First-principles data

BaBi<sub>3</sub> (Pm-3m); optB88-vdW (remark: doubtful); density of states within about 0.2 eV of the Fermi energy 0.593 states/eV per atom; avg. Fermi velocity v<sub>F</sub> 7.836 10⁵ m/s
ZrHCl (R-3m); r2SCAN+rVV10, for the best-conducting or the mean polarisation; lowest plasmon energy (best-conducting or mean polarization) 4.30 eV
Ba<sub>3</sub>Ge<sub>7</sub>S<sub>17</sub> (P1); HSEsol; V/N 24 Å³ per atom
MnPt<sub>3</sub>Zn<sub>2</sub> (P4/mmm); DFT (PBE); V/N 15 Å³ per atom
K2Te5 (C2/m); r2SCAN+rVV10; total magnetic moment per atom 0.0 μ_B/atom
thallium thiocyanate (TlSCN) (Pbcm); r2SCAN+rVV10; crystal density 5.24 g/cm³; decomposition energy ΔE<sub>d</sub> (compound minus competing phases) 172 meV per atom; cohesive energy E<sub>c</sub> 4.49 eV per atom; vs measured: density 4.956 g/cm³ (orthorhombic)
HgI2 (P42/mnm); r2SCAN+D4; crystal density 6.00 g/cm³; vs measured: HgI2 (α, tetragonal, P42/nmc): density 6.4 g/cm³
Na<sub>3</sub>BaLaO<sub>4</sub> (P2<sub>1</sub>/m); DFT (r2SCAN); crystal density 4.44 g/cm³; decomposition energy ΔE<sub>d</sub> (compound minus competing phases) 76 meV per atom; cohesive energy E<sub>c</sub> 4.56 eV per atom
MoWC (Pmn21); PET-OMAD-S (machine-learned potential); lowest q = 0 optical phonon frequency ν<sub>opt</sub> (minus sign if imaginary) 121.8 cm⁻¹
LiYTe2 (P3m1); DFT (PBE); total magnetic moment per atom 0.0 μ_B/atom
Li<sub>3</sub>TlCl<sub>6</sub> (R3); r2SCAN+rVV10; V/N 21 Å³ per atom
NiIr<sub>3</sub> (P4/mmm); DFT (r2SCAN); density of states within about 0.2 eV of the Fermi energy 1.001 states/eV per atom; avg. Fermi velocity v<sub>F</sub> 4.548 10⁵ m/s; polycrystalline shear modulus in the Voigt-Reuss-Hill approximation 193.7 GPa; modulus of elasticity (Hill average) 486.9 GPa; C<sub>11</sub> 623.6 GPa; C<sub>12</sub> 170.8 GPa
rock-salt NaF (Fm-3m), at 4.5 GPa; GW (G₀W₀@PBE); computed band gap 11.2 eV; vs measured: NaF (Fm-3m) at ambient pressure: band gap 11.5 eV
Li3Cu (Pm-3m); DFT (PBEsol) (remark: doubtful); avg. Fermi velocity v<sub>F</sub> 6.406 10⁵ m/s
zinc-blende silicon carbide; GW (G₀W₀@PBE); computed band gap 2.2 eV; vs measured: band gap 2.4 eV (3C, indirect, low temperature)
Pr<sub>2</sub>Pd<sub>6</sub>B (Fm-3m); r2SCAN+rVV10; heat of formation -0.7 eV per atom